DFT results

Q: What does TASK give for Sr<sub>5</sub>Cr<sub>2</sub>N<sub>7</sub> (space group P-1)?
A: The computed min. direct gap minus E<sub>g</sub> (TASK mGGA) is 0.00 eV.

Q: What does TASK give for LiBO<sub>2</sub> (space group I-42d)?
A: The computed min. direct gap minus E<sub>g</sub> (TASK mGGA) is 0.14 eV.

Task: estimate the TASK result for TiSnO<sub>4</sub> (space group I4<sub>1</sub>md).
Answer: computed min. direct gap minus E<sub>g</sub> (TASK mGGA) 0.00 eV